Formula & Space group & Functional & Volume [Å³ per atom] \\
\hline
Zr$_2$Ir & I4/mmm, #139 & DFT-LDA & 18.3 \\